r2SCAN predicts that trigonal Ti2SnO6 (space group P-31m, #162) has a mean electronic permittivity of 5.65.
r2SCAN+U and r2SCAN gives rhombohedral barium hexafluoronickelate(IV) (space group R-3m, #166) a mean electronic permittivity of 2.87.